DFT results

DFT-r2SCAN run on Na7 S6 U1 (R3) finished: energy above the convex hull = 51 meV per atom, E_coh per atom = 3.60 eV atom⁻¹, calculated density = 2.92 g/cc, spin-orbit-corrected formation energy per atom = -1.414 eV atom⁻¹
r2SCAN+U+rVV10 run on Cl4 Co1 K1 Tl1 (P2₁/m) finished: energy above the convex hull = 16 meV per atom, calculated density = 3.81 g/cc, spin-orbit-corrected formation energy per atom = -1.400 eV atom⁻¹
r2SCAN+rVV10 run on C₁₇H₁₂F₁₂N₁₂ (I4̄) finished: energy above the convex hull = 316 meV per atom, E_coh per atom = 4.76 eV atom⁻¹, calculated density = 1.88 g/cc
DFT-r2SCAN run on Al1 Cs2 F6 (Fm3̄m) finished: energy above the convex hull = 47 meV per atom, E_coh per atom = 4.22 eV atom⁻¹, calculated density = 3.75 g/cc
r2SCAN+rVV10 run on Br7 Li3 Pb2 (Cmc2₁) finished: energy above the convex hull = 54 meV per atom, E_coh per atom = 3.13 eV atom⁻¹, calculated density = 4.85 g/cc, spin-orbit-corrected formation energy per atom = -1.293 eV atom⁻¹
DFT-r2SCAN run on Ca2 Np1 O6 Rb2 (C2/m) finished: energy above the convex hull = 32 meV per atom, E_coh per atom = 5.32 eV atom⁻¹, calculated density = 4.83 g/cc, spin-orbit-corrected formation energy per atom = -2.889 eV atom⁻¹
r2SCAN+rVV10 run on Al1 Cl1 S4 Sb2 (C2/m) finished: energy above the convex hull = 23 meV per atom, E_coh per atom = 3.62 eV atom⁻¹, calculated density = 3.96 g/cc, spin-orbit-corrected formation energy per atom = -0.745 eV atom⁻¹
r2SCAN+rVV10 run on La1 Se2 Tl1 (R3̄m) finished: energy above the convex hull = 0.0 meV per atom, E_coh per atom = 4.64 eV atom⁻¹, calculated density = 6.57 g/cc, spin-orbit-corrected formation energy per atom = -1.608 eV atom⁻¹